Calculated properties

r2SCAN + spin-orbit coupling gives electrons in monoclinic Ag5InF8 [No. 12] (remark: The undoped crystal's own electrons and holes change the coefficient by 10 μV/K or more up to 10¹⁸ per cm³ at 900 K, and the second set's often at heavier doping and lower temperature too. Those values hang on the gap, and on giving electrons and holes the same relaxation time. r2SCAN usually makes a gap too narrow. HSE06 gives these bands a gap of 2.23 eV) a (S²σ/τ)_max at T = 300 K of 3.0 ×10¹⁰ W/(m K² s), a (S²σ/τ)_max at T = 600 K of 8.3 ×10¹⁰ W/(m K² s) and a (S²σ/τ)_max at T = 900 K of 15 ×10¹⁰ W/(m K² s).
HSE06 + spin-orbit coupling predicts that electrons in Al2TiO5 [Cmc21] has a (S²σ/τ)_max at T = 300 K of 18 ×10¹⁰ W/(m K² s), a (S²σ/τ)_max at T = 600 K of 30 ×10¹⁰ W/(m K² s) and a (S²σ/τ)_max at T = 900 K of 34 ×10¹⁰ W/(m K² s).
r2SCAN + spin-orbit coupling gives electrons in monoclinic Ag2HgGeSe3S [No. 8] (remark: The undoped crystal's own electrons and holes change the coefficient by 10 μV/K or more up to 10¹⁸ per cm³ at 600 K and up to 10¹⁹ at 900 K, and the second set's often at heavier doping and lower temperature too. Those values hang on the gap, and on giving electrons and holes the same relaxation time. r2SCAN usually makes a gap too narrow. HSE06 gives these bands a gap of 0.82 eV) a maximum power factor per unit relaxation time (PF/τ) for Seebeck magnitudes ≥ 100 μV/K at 600 K of 3.4 ×10¹⁰ W/(m K² s) and a maximum power factor per unit relaxation time (PF/τ) for Seebeck magnitudes ≥ 100 μV/K at 900 K of 8.4 ×10¹⁰ W/(m K² s).
HSE06 + spin-orbit coupling predicts that electrons in BaTaF7 [P21/m] (remark: The electrons are so heavy that they may hop rather than move in bands, which the calculation assumes) has a (S²σ/τ)_max at T = 300 K of 3.6 ×10¹⁰ W/(m K² s), a (S²σ/τ)_max at T = 600 K of 2.6 ×10¹⁰ W/(m K² s) and a (S²σ/τ)_max at T = 900 K of 1.9 ×10¹⁰ W/(m K² s).
r2SCAN + spin-orbit coupling gives holes in tetragonal zinc orthotitanate a (S²σ/τ)_max at T = 300 K of 25 ×10¹⁰ W/(m K² s), a (S²σ/τ)_max at T = 600 K of 37 ×10¹⁰ W/(m K² s) and a (S²σ/τ)_max at T = 900 K of 36 ×10¹⁰ W/(m K² s).
r2SCAN + spin-orbit coupling predicts that electrons in monoclinic Ag2HgGeTe2Se2 [No. 5] (remark: The undoped crystal's own electrons and holes change the coefficient by 10 μV/K or more up to 10¹⁸ per cm³ at 600 K and up to 10¹⁹ at 900 K, and the second set's often at heavier doping and lower temperature too. Those values hang on the gap, and on giving electrons and holes the same relaxation time. r2SCAN usually makes a gap too narrow. HSE06 gives these bands a gap of 0.46 eV) has a (S²σ/τ)_max at T = 300 K of 4.8 ×10¹⁰ W/(m K² s), a (S²σ/τ)_max at T = 600 K of 17 ×10¹⁰ W/(m K² s) and a (S²σ/τ)_max at T = 900 K of 32 ×10¹⁰ W/(m K² s).
HSE06 + spin-orbit coupling predicts that holes in WO2(SeO3) [Cc] has a (S²σ/τ)_max at T = 300 K of 12 ×10¹⁰ W/(m K² s), a (S²σ/τ)_max at T = 600 K of 21 ×10¹⁰ W/(m K² s) and a (S²σ/τ)_max at T = 900 K of 26 ×10¹⁰ W/(m K² s).
HSE06 + spin-orbit coupling predicts that holes in trigonal SrZn2P2 [No. 164] has a maximum power factor per unit relaxation time (PF/τ) for Seebeck magnitudes ≥ 100 μV/K at 300 K of 6.4 ×10¹⁰ W/(m K² s) and a maximum power factor per unit relaxation time (PF/τ) for Seebeck magnitudes ≥ 100 μV/K at 600 K of 24 ×10¹⁰ W/(m K² s).
HSE06 + spin-orbit coupling predicts that electrons in tetragonal Ba3Sc2O5S [No. 123] has a (S²σ/τ)_max at T = 300 K of 4.4 ×10¹⁰ W/(m K² s), a (S²σ/τ)_max at T = 600 K of 15 ×10¹⁰ W/(m K² s) and a (S²σ/τ)_max at T = 900 K of 26 ×10¹⁰ W/(m K² s).
HSE06 + spin-orbit coupling gives electrons in orthorhombic Ba2InGaO5 [No. 74] a (S²σ/τ)_max at T = 300 K of 2.2 ×10¹⁰ W/(m K² s), a (S²σ/τ)_max at T = 600 K of 6.2 ×10¹⁰ W/(m K² s) and a (S²σ/τ)_max at T = 900 K of 11 ×10¹⁰ W/(m K² s).
r2SCAN + spin-orbit coupling predicts that electrons in tetragonal cadmium indium selenide [No. 121] has a (S²σ/τ)_max at T = 300 K of 1.4 ×10¹⁰ W/(m K² s), a (S²σ/τ)_max at T = 600 K of 4.0 ×10¹⁰ W/(m K² s) and a (S²σ/τ)_max at T = 900 K of 7.2 ×10¹⁰ W/(m K² s).
r2SCAN + spin-orbit coupling predicts that holes in orthorhombic LaBiO3 [No. 62] has a (S²σ/τ)_max at T = 300 K of 4.9 ×10¹⁰ W/(m K² s), a (S²σ/τ)_max at T = 600 K of 13 ×10¹⁰ W/(m K² s) and a (S²σ/τ)_max at T = 900 K of 21 ×10¹⁰ W/(m K² s).
r2SCAN + spin-orbit coupling gives electrons in Ag2MgGeS4 [Pmn21] a maximum power factor per unit relaxation time (PF/τ) for Seebeck magnitudes ≥ 100 μV/K at 600 K of 5.2 ×10¹⁰ W/(m K² s) and a maximum power factor per unit relaxation time (PF/τ) for Seebeck magnitudes ≥ 100 μV/K at 900 K of 10 ×10¹⁰ W/(m K² s).
HSE06 + spin-orbit coupling gives electrons in monoclinic V2MoO8 [No. 12] a (S²σ/τ)_max at T = 300 K of 6.0 ×10¹⁰ W/(m K² s), a (S²σ/τ)_max at T = 600 K of 12 ×10¹⁰ W/(m K² s) and a (S²σ/τ)_max at T = 900 K of 17 ×10¹⁰ W/(m K² s).
r2SCAN + spin-orbit coupling gives electrons in trigonal SrCd2Sb2 [No. 164] (remark: The undoped crystal's own electrons and holes change the coefficient by 10 μV/K or more up to 10¹⁹ per cm³ at 600 K and up to 10¹⁹ at 900 K, and the second set's often at heavier doping and lower temperature too. Those values hang on the gap, and on giving electrons and holes the same relaxation time. r2SCAN usually makes a gap too narrow. HSE06 gives these bands a gap of 0.40 eV) a (S²σ/τ)_max at T = 300 K of 6.0 ×10¹⁰ W/(m K² s), a (S²σ/τ)_max at T = 600 K of 21 ×10¹⁰ W/(m K² s) and a (S²σ/τ)_max at T = 900 K of 41 ×10¹⁰ W/(m K² s).
HSE06 + spin-orbit coupling gives electrons in orthorhombic BaTeF6 [No. 43] a (S²σ/τ)_max at T = 300 K of 4.6 ×10¹⁰ W/(m K² s), a (S²σ/τ)_max at T = 600 K of 5.6 ×10¹⁰ W/(m K² s) and a (S²σ/τ)_max at T = 900 K of 5.5 ×10¹⁰ W/(m K² s).
HSE06 + spin-orbit coupling gives electrons in monoclinic Ag2HgSnTe2Se2 [No. 5] a (S²σ/τ)_max at T = 300 K of 2.4 ×10¹⁰ W/(m K² s), a (S²σ/τ)_max at T = 600 K of 8.4 ×10¹⁰ W/(m K² s) and a (S²σ/τ)_max at T = 900 K of 18 ×10¹⁰ W/(m K² s).
r2SCAN + spin-orbit coupling gives holes in Ca3BiAs [Pmmn] (remark: The undoped crystal's own electrons and holes change the coefficient by 10 μV/K or more up to 10¹⁹ per cm³ at 900 K, and the second set's often at heavier doping and lower temperature too. Those values, of which some even have their sign reversed, hang on the gap, and on giving electrons and holes the same relaxation time. r2SCAN usually makes a gap too narrow. HSE06 gives these bands a gap of 0.90 eV) a (S²σ/τ)_max at T = 300 K of 5.3 ×10¹⁰ W/(m K² s), a (S²σ/τ)_max at T = 600 K of 9.6 ×10¹⁰ W/(m K² s) and a (S²σ/τ)_max at T = 900 K of 15 ×10¹⁰ W/(m K² s).
r2SCAN + spin-orbit coupling predicts that holes in tetragonal CaAgBiF6 [No. 102] (remark: The holes are so heavy that they may hop rather than move in bands, which the calculation assumes) has a (S²σ/τ)_max at T = 300 K of 8.4 ×10¹⁰ W/(m K² s), a (S²σ/τ)_max at T = 600 K of 6.9 ×10¹⁰ W/(m K² s) and a (S²σ/τ)_max at T = 900 K of 5.3 ×10¹⁰ W/(m K² s).
r2SCAN + spin-orbit coupling gives electrons in trigonal Pb3Ga3Ge2SbO14 [No. 150] a (S²σ/τ)_max at T = 300 K of 3.1 ×10¹⁰ W/(m K² s), a (S²σ/τ)_max at T = 600 K of 8.2 ×10¹⁰ W/(m K² s) and a (S²σ/τ)_max at T = 900 K of 14 ×10¹⁰ W/(m K² s).
r2SCAN + spin-orbit coupling predicts that electrons in monoclinic hafnium disulphide [No. 11] has a maximum power factor per unit relaxation time (PF/τ) for Seebeck magnitudes ≥ 100 μV/K at 300 K of 4.6 ×10¹⁰ W/(m K² s) and a maximum power factor per unit relaxation time (PF/τ) for Seebeck magnitudes ≥ 100 μV/K at 600 K of 26 ×10¹⁰ W/(m K² s).
HSE06 + spin-orbit coupling predicts that electrons in trigonal ZrP2O6F2 [No. 164] has a (S²σ/τ)_max at T = 300 K of 8.3 ×10¹⁰ W/(m K² s), a (S²σ/τ)_max at T = 600 K of 17 ×10¹⁰ W/(m K² s) and a (S²σ/τ)_max at T = 900 K of 28 ×10¹⁰ W/(m K² s).
r2SCAN + spin-orbit coupling predicts that electrons in monoclinic Sb2Te5 [No. 12] (remark: The undoped crystal's own electrons and holes change the coefficient by 10 μV/K or more up to 10¹⁹ per cm³ at 600 K and up to 10¹⁹ at 900 K, and the second set's often at heavier doping and lower temperature too. Those values hang on the gap, and on giving electrons and holes the same relaxation time. r2SCAN usually makes a gap too narrow. HSE06 gives these bands a gap of 0.49 eV) has a (S²σ/τ)_max at T = 300 K of 9.1 ×10¹⁰ W/(m K² s) and a (S²σ/τ)_max at T = 600 K of 27 ×10¹⁰ W/(m K² s).
r2SCAN + spin-orbit coupling gives holes in orthorhombic lead(II) sulfide [No. 63] (remark: The undoped crystal's own electrons and holes change the coefficient by 10 μV/K or more up to 10¹⁸ per cm³ at 900 K, and the second set's often at heavier doping and lower temperature too. Those values hang on the gap, and on giving electrons and holes the same relaxation time. r2SCAN usually makes a gap too narrow. HSE06 gives these bands a gap of 1.29 eV) a (S²σ/τ)_max at T = 300 K of 17 ×10¹⁰ W/(m K² s), a (S²σ/τ)_max at T = 600 K of 43 ×10¹⁰ W/(m K² s) and a (S²σ/τ)_max at T = 900 K of 84 ×10¹⁰ W/(m K² s).
r2SCAN + spin-orbit coupling gives holes in orthorhombic Ca2ZnSb2 [No. 36] (remark: The undoped crystal's own electrons and holes change the coefficient by 10 μV/K or more up to 10¹⁸ per cm³ at 600 K and up to 10¹⁹ at 900 K, and the second set's often at heavier doping and lower temperature too. Those values, of which some even have their sign reversed, hang on the gap, and on giving electrons and holes the same relaxation time. r2SCAN usually makes a gap too narrow. HSE06 gives these bands a gap of 0.49 eV) a (S²σ/τ)_max at T = 300 K of 3.3 ×10¹⁰ W/(m K² s), a (S²σ/τ)_max at T = 600 K of 10 ×10¹⁰ W/(m K² s) and a (S²σ/τ)_max at T = 900 K of 18 ×10¹⁰ W/(m K² s).
r2SCAN + spin-orbit coupling gives holes in Cu2CdSiS4 [I-42m] a (S²σ/τ)_max at T = 300 K of 26 ×10¹⁰ W/(m K² s), a (S²σ/τ)_max at T = 600 K of 64 ×10¹⁰ W/(m K² s) and a (S²σ/τ)_max at T = 900 K of 81 ×10¹⁰ W/(m K² s).
r2SCAN + spin-orbit coupling predicts that holes in orthorhombic zinc germanium nitride [No. 33] has a maximum power factor per unit relaxation time (PF/τ) for Seebeck magnitudes ≥ 100 μV/K at 300 K of 12 ×10¹⁰ W/(m K² s).
HSE06 + spin-orbit coupling predicts that holes in orthorhombic AuAlTe2 [No. 49] has a (S²σ/τ)_max at T = 300 K of 6.5 ×10¹⁰ W/(m K² s), a (S²σ/τ)_max at T = 600 K of 18 ×10¹⁰ W/(m K² s) and a (S²σ/τ)_max at T = 900 K of 31 ×10¹⁰ W/(m K² s).
r2SCAN + spin-orbit coupling gives electrons in CdZn3O4 [Pmn21] (remark: The undoped crystal's own electrons and holes change the coefficient by 10 μV/K or more up to 10¹⁸ per cm³ at 900 K, and the second set's often at heavier doping and lower temperature too. Those values hang on the gap, and on giving electrons and holes the same relaxation time. r2SCAN usually makes a gap too narrow. HSE06 gives these bands a gap of 1.98 eV) a (S²σ/τ)_max at T = 300 K of 1.5 ×10¹⁰ W/(m K² s), a (S²σ/τ)_max at T = 600 K of 4.2 ×10¹⁰ W/(m K² s) and a (S²σ/τ)_max at T = 900 K of 7.8 ×10¹⁰ W/(m K² s).
r2SCAN + spin-orbit coupling predicts that holes in tetragonal actinium oxybromide [No. 129] has a maximum power factor per unit relaxation time (PF/τ) for Seebeck magnitudes ≥ 100 μV/K at 300 K of 9.7 ×10¹⁰ W/(m K² s).
HSE06 + spin-orbit coupling predicts that electrons in monoclinic AgSc(CO3)2 [No. 15] has a maximum power factor per unit relaxation time (PF/τ) for Seebeck magnitudes ≥ 100 μV/K at 300 K of 12 ×10¹⁰ W/(m K² s).
HSE06 + spin-orbit coupling gives holes in monoclinic HgCd2Se3 [No. 9] a maximum power factor per unit relaxation time (PF/τ) for Seebeck magnitudes ≥ 100 μV/K at 300 K of 6.1 ×10¹⁰ W/(m K² s) and a maximum power factor per unit relaxation time (PF/τ) for Seebeck magnitudes ≥ 100 μV/K at 600 K of 22 ×10¹⁰ W/(m K² s).